Calculated properties

1. ScCuS2 in I-42d, No. 122: r²SCAN volume of the unit cell (Z = 4) 334.5 Å³
2. AlGa5P3As3 in Pmm2, No. 25: GFN1-xTB (tight binding) volume of the unit cell (12 atoms) 274.3 Å³
3. CsCl-type CsH in Pm-3m: LDA volume of the unit cell (Z = 1) 48.89 Å³, volume per atom 24.44 Å³
4. Ca6Al7O16 (C12A7 electride) in I-43d, No. 220: r²SCAN volume of the unit cell 1726 Å³, number of formula units Z 4, volume per atom 14.88 Å³
5. Ti15FeS32 in C2, No. 5: r²SCAN volume of the unit cell 1887 Å³, number of atoms in the cell 96
6. Ba3C in Cmme, No. 67: GGA-PBEsol volume of the unit cell (Z = 4) 601.5 Å³
7. AuCu5Ge5BO18 in P1, No. 1: r2SCAN+U volume of the unit cell 493.8 Å³, number of atoms in the cell 30
8. MnPtO3 in R-3: CHGNet 0.3.0 (machine-learned potential) volume of the unit cell (hexagonal axes) 358.2 Å³, number of atoms in the cell 30
9. TiSi3O8 in Immm: r²SCAN volume of the unit cell (24 atoms) 203.2 Å³
10. Cd8Mg8O15Te in P1, No. 1: r2SCANh volume of the unit cell (Z = 1) 387.2 Å³, volume per atom 12.10 Å³
11. Cu3HfS4 in P-43m, No. 215: r2SCAN-L volume of the unit cell (8 atoms) 170.6 Å³
12. MgCu2O4 in I41/a, No. 88: r2SCAN+U volume of the unit cell (28 atoms) 268.5 Å³
13. In4BiTe3 in Pm-3m, No. 221: r2SCAN+rVV10 volume of the unit cell 237.5 Å³, number of formula units Z 1
14. V3Cr in Fm-3m: BLYP volume of the unit cell 212.2 Å³, number of formula units Z 4
15. antiferrodistortive strontium titanate: MS-B86bl volume of the unit cell 245.4 Å³, number of formula units Z 4, volume per atom 12.27 Å³
16. In2LuRbI6 in R3, No. 146: GGA-PBEsol volume of the unit cell (hexagonal axes, 30 atoms) 1349 Å³